First-principles data

Formula; Symmetry; Theory; Remark; Result
La4PdIn; F-43m; r²SCAN; -; total spin moment 1.09 μB/formula unit
BeAl2C2; P63/mmc; GGA-PBE; -; net magnetisation per formula unit 0.00 Bohr magnetons
Ti3Fe3N; Fd-3m; r²SCAN; -; magnetic moment 4.36 μB per formula unit
Na2Pb5Cl12; C2/m; r2SCAN+rVV10; -; net magnetisation per formula unit 0.00 Bohr magnetons
GdSH; P4/nmm; B3PW91; another spin order may be lower; total magnetic moment per formula unit 7.00 μB
LaAgAlTaO6; P4/nmm; r²SCAN; -; magnetic moment 0.00 μB/formula unit
RbKMnAl4O9; Cmcm; r2SCAN+U; -; net magnetic moment 0.00 μB per formula unit
AgPd3S4; P2/m; r²SCAN; -; total magnetic moment 0.00 μB/formula unit
α-MnAs; P63/mmc; vdW-DF2; -; net magnetisation per formula unit 3.27 Bohr magnetons
PuS; R-3m; r²SCAN; -; total magnetic moment 0.00 μB/formula unit
MnAu2; I4/mmm; r2SCAN+rVV10; -; total magnetic moment per formula unit 4.19 μB
Ca2GeSiN4; I-4; r²SCAN; -; net moment per formula unit 0.00 μB
Ru2Pt; I4/mmm; r²SCAN; -; magnetic moment 0.00 μB/formula unit
orthorhombic BaF2; Pnma; r2SCAN+rVV10; -; magnetic moment per formula unit 0.00 μB
NaSrTc2O6; I-42m; r²SCAN; -; magnetic moment per formula unit 0.00 μB
CsNaCl2; Fddd; GGA-PBE; -; total magnetic moment per formula unit 0.00 μB
CsRbInGa2; I4/mmm; r²SCAN; -; net magnetic moment 0.00 μB/formula unit
CsWTcO5F; Imma; r2SCAN+U; -; magnetic moment per formula unit 0.00 μB
GdReO4Br2; I-4m2; r2SCAN+rVV10; -; net moment 0.00 μB/formula unit
W7Mn2Pt3; P4/mmm; r²SCAN; -; total magnetization 0.00 μB per formula unit
Ti4NbCo5; P4/mmm; r²SCAN; -; magnetic moment 5.50 μB per formula unit
Na3O(CN); P4mm; HSE06+D3; -; magnetic moment 0.00 μB per formula unit
KAsF6; R-3m; GGA-PBE; -; magnetic moment 0.00 μB per formula unit
Os3RhSi4; R3; r²SCAN; the magnetic order is undecided; magnetic moment 0.83 μB/formula unit
As4Se5I2; R-3m; r2SCAN+rVV10; -; magnetic moment per formula unit 0.00 μB
A15 Nb3Ir; -; GGA-PBE; -; total spin moment 0.00 μB/formula unit
Cs3Mn2SnBr9; P-3m1; r2SCAN+U+rVV10; -; net moment 0.00 μB/formula unit
CrSi; P213; r2SCAN+rVV10; -; magnetic moment per formula unit 0.6 μB
10H-SiC; P3m1; HSE; -; total magnetic moment per formula unit 0.00 μB
LiNiZn2; Fm-3m; r²SCAN; -; net magnetic moment 0.00 μB per formula unit
YInN2; R-3m; r²SCAN; -; magnetic moment 0.00 μB per formula unit
CaTiF6; Fm-3m; r²SCAN; -; magnetic moment 0.00 μB per formula unit